Simulation summary

When Ca2Ge3F15 in P1, triclinic (gap: G0W0) is calculated with G₀W₀@r2SCAN (remark: may be a smaller cell's indirect gap), the calculated least direct gap by G0W0, before the exciton is 9.16 eV.